[r2SCAN+rVV10] Co7In in Fm-3m, cubic: conventional cell volume (32 atoms) = 381.9 Å³
[r²SCAN] L12 TiPt3 in Pm-3m: conventional cell volume = 60.28 Å³, number of atoms in the cell = 4
[GGA-PBEsol] CoNiCu10 in C2/m, monoclinic: conventional cell volume = 267.1 Å³, number of atoms in the cell = 24
[CHGNet 0.3.0 (machine-learned potential)] La2TiFeO6 in P4/mmm, tetragonal: conventional cell volume (10 atoms) = 123.9 Å³